{"compound": "LiCuMn3Se4", "space_group": "#215", "method": "HSE06", "calculated lowest direct bandgap [eV]": 2.99, "mass density [g/cm³]": 4.35, "decomposition energy ΔEd (compound minus competing phases) [meV/atom]": 7}
{"compound": "YSb3Te6", "space_group": "#11", "method": "r2SCAN+rVV10", "electron band mass [m₀]": 0.51}